Crystal & Space group & Method & Remark & Result \\
\hline
wurtzite AlAs & P6$_{3}$mc, no. 186 & GGA-PBEsol & - & unit cell volume 91.84 Å³; number of atoms in the cell 4; volume per atom 22.96 Å³ \\
Cu$_{2}$HgTiSe$_{4}$ & P$\bar{4}$2m, no. 111 & r²SCAN & - & unit cell volume 201.1 Å³; number of atoms in the cell 8 \\
Sc$_{4}$Ge$_{2}$C & I4/mmm, no. 139 & r²SCAN & - & unit cell volume 265.7 Å³; number of atoms in the cell 14 \\
Al$_{4}$Sb$_{2}$Te$_{2}$Se & Cc, no. 9 & r²SCAN+rVV10 & - & unit cell volume 1073 Å³; number of atoms in the cell 36 \\
MoAl & Fd-3m & GGA-PBEsol & - & unit cell volume (16 atoms) 235.4 Å³; volume per atom 14.71 Å³ \\
Tl$_{2}$AgAuTe$_{4}$ & I$\bar{4}$2m, no. 121 & HSEsol & - & unit cell volume (16 atoms) 481.8 Å³ \\
CdSiPSb & I2$_{1}$2$_{1}$2$_{1}$, no. 24 & DFT-LDA & - & unit cell volume 391.8 Å³; number of formula units Z 4 \\
TiO2 & Pnma & rSCAN & - & unit cell volume (Z = 4) 200.2 Å³ \\
CaPtSn & P$\bar{6}$2m, no. 189 & GGA-PBEsol & - & unit cell volume 194.2 Å³; number of atoms in the cell 9; volume per atom 21.58 Å³ \\
SnGe$_{2}$O$_{6}$ & C2, no. 5 & rigid-ion Morse (force field) & - & unit cell volume (Z = 2) 327.0 Å³ \\
RhPt2Al4 & C2/m & PET-OMat-S (machine-learned potential) & - & unit cell volume 215.8 Å³; number of atoms in the cell 14; volume per atom 15.41 Å³ \\
CrMoN$_{2}$ & P$\bar{3}$m1, no. 164 & GGA-PBE & doubtful & unit cell volume (Z = 1) 36.57 Å³ \\
Li$_{3}$Na & Fm$\bar{3}$m, no. 225 & DFT-LDA & - & unit cell volume 359.6 Å³; number of formula units Z 4 \\
Ba2BiPtO6 & Fm-3m & r²SCAN & - & unit cell volume (Z = 4) 602.4 Å³; volume per atom 15.06 Å³ \\
BaAlF$_{6}$ & Fm$\bar{3}$m, no. 225 & SevenNet-l3i5 (machine-learned potential) & - & unit cell volume 678.3 Å³; number of atoms in the cell 32 \\
Nb$_{3}$VAu$_{2}$ & Pm, no. 6 & r²SCAN+rVV10 & - & unit cell volume 100.2 Å³; number of atoms in the cell 6 \\
In$_{2}$GaN$_{3}$ & Cmc2$_{1}$, no. 36 & r²SCANh & - & unit cell volume 333.6 Å³; number of atoms in the cell 24 \\
Ir$_{2}$GeSi & P2$_{1}$/m, no. 11 & GGA-PBE & - & unit cell volume (8 atoms) 122.6 Å³; volume per atom 15.32 Å³ \\
VNbC$_{2}$ & P4/mmm, no. 123 & r²SCAN & - & unit cell volume (Z = 1) 41.44 Å³ \\
chalcopyrite AgGaSe$_{2}$ & I$\bar{4}$2d, no. 122 & GGA-PBEsol & - & unit cell volume 388.6 Å³; number of atoms in the cell 16 \\
KRb3Li4Te4 & Pmm2 & PET-OMat-S+D3(BJ) (machine-learned potential) & - & unit cell volume 362.7 Å³; number of formula units Z 1; volume per atom 30.23 Å³ \\
Ti$_{2}$CS & P6$_{3}$/mmc, no. 194 & MACE-MPA-0 (machine-learned potential) & - & unit cell volume (8 atoms) 100.6 Å³ \\
ZnSiN2 & P21/c & r²SCAN & - & unit cell volume (16 atoms) 173.1 Å³ \\
TaVN$_{2}$ & Cmc2$_{1}$, no. 36 & HSEsol & - & unit cell volume (16 atoms) 150.6 Å³ \\
Nd$_{2}$CuS$_{4}$ & I4/mmm, no. 139 & GGA-PBEsol & - & unit cell volume (Z = 2) 281.6 Å³; volume per atom 20.12 Å³ \\
CrFeAs$_{2}$ & Pmc2$_{1}$, no. 26 & SevenNet-l3i5 (machine-learned potential) & doubtful: it relaxed to a cell whose proportions differ from the given one's by over 8% & unit cell volume 113.3 Å³; number of atoms in the cell 8; volume per atom 14.16 Å³ \\
TiNbO3(PO4) & Pc & HSEsol & - & unit cell volume (20 atoms) 222.6 Å³; volume per atom 11.13 Å³ \\
Cu$_{3}$InRh$_{2}$O$_{6}$ & C2/m, no. 12 & PET-OMAD-S (machine-learned potential) & - & unit cell volume (24 atoms) 292.7 Å³ \\
CsNaMg$_{2}$Sb$_{2}$ & P4mm, no. 99 & r²SCAN+rVV10 & - & unit cell volume (6 atoms) 203.4 Å³ \\
Sr$_{2}$GeO$_{2}$Se$_{2}$ & C2/m, no. 12 & GGA-PBEsol & - & unit cell volume (Z = 2) 275.3 Å³ \\
BaPt$_{2}$InSn & P4/nmm, no. 129 & r²SCAN & - & unit cell volume (Z = 2) 244.3 Å³; volume per atom 24.43 Å³ \\
Ru2PtNiAl4 & P4mm & r²SCAN & - & unit cell volume 105.3 Å³; number of atoms in the cell 8 \\